Calculated properties

## Sr4Ca4Mn7TiO24 (space group Cm)
r2SCAN+U shifted to the HSE06 gap results
theoretical energy difference ΔE (absorption onset minus band gap): 0.34 eV
lowest photon energy with direct absorption coefficient α$_{dir}$ ≥ 10 μm⁻¹: 2.58 eV
direct-transition absorption coefficient α(589 nm): 0.00 per μm
ideal PCE at 0.5 μm absorber thickness (direct transitions only): 12.6 %